Simulation summary

Cu2ZrP2 (P-3m1) by PET-OMAD-S (machine-learned potential) -> volume of the unit cell (5 atoms) 75.07 Å³
tetragonal NiSi$_2$ (I4/mmm, No. 139) by DFT-LDA -> unit cell volume 72.71 Å³, number of formula units Z 2, volume per atom 12.12 Å³
wurtzite MgO by PW91 -> unit cell volume (Z = 2) 49.36 Å³
rhombohedral ZnCd$_3$STe$_3$ (R3m, No. 160) by PET-OMat-S (machine-learned potential) -> volume of the unit cell (hexagonal axes) 766.8 Å³, number of atoms in the cell 24, volume per atom 31.95 Å³